Calculated properties

According to r²SCAN+rVV10, I₇TeY₃ (P3m1, No. 156) has a volume of the conventional unit cell of 446.7 Å³ and a number of atoms in the cell of 11.

At the PET-OMat-S (machine-learned potential) level, B2 MnAu (Pm-3m) shows a volume of the conventional unit cell (2 atoms) of 33.13 Å³.

According to r²SCAN, C₄Ta₃Zr (I4/mmm, No. 139) has a volume of the conventional unit cell (16 atoms) of 184.5 Å³.

At the HSE12s level, La4Cu2O (I4/mmm) shows a volume of the conventional unit cell (Z = 2) of 364.2 Å³.

At the r²SCAN+rVV10 level, BaAg2TiF8 (P2/m) shows a volume of the conventional unit cell (Z = 1) of 182.2 Å³.

At the r²SCAN level, Al₆RuZn₂ (P-62m, No. 189) shows a volume of the conventional unit cell of 136.3 Å³ and a number of formula units Z of 1.

At the PBE level, Al₃Cu (Cmmm, No. 65) shows a volume of the conventional unit cell of 121.5 Å³ and a number of atoms in the cell of 8.

At the HSE06 level, Ni2FeSbO6 (R3) shows a volume of the conventional unit cell (hexagonal axes) of 314.1 Å³, a number of formula units Z of 3 and a volume per atom of 10.47 Å³.

According to r²SCAN+rVV10, CdCsNdTe₃ (Cmcm, No. 63) has a volume of the conventional unit cell of 919.9 Å³ and a number of formula units Z of 4.

According to optB86b-vdW, AuSb16F47 (P1) has a volume of the conventional unit cell (Z = 1) of 1047 Å³ and a volume per atom of 16.36 Å³.

At the PBE level, Cu₂GeO₂ (C2/c, No. 15) shows a volume of the conventional unit cell of 273.1 Å³ and a number of atoms in the cell of 20.

At the r²SCAN level, Bi₂S₂Te (Pnma, No. 62) shows a volume of the conventional unit cell (20 atoms) of 637.4 Å³ and a volume per atom of 31.87 Å³.

According to PBEsol, CSiTa₃ (Cmcm, No. 63) has a volume of the conventional unit cell (Z = 4) of 279.7 Å³.

At the SG4 level, ordered CdSiP₀.₅SbAs₀.₅ (C2, No. 5) shows a volume of the conventional unit cell of 410.8 Å³ and a number of atoms in the cell of 16.

According to r²SCAN, Li₂PdPt (R3m, No. 160) has a volume of the conventional unit cell (hexagonal axes, Z = 3) of 163.7 Å³.

According to PBEsol, GaGeY (P3m1, No. 156) has a volume of the conventional unit cell of 60.82 Å³ and a number of formula units Z of 1.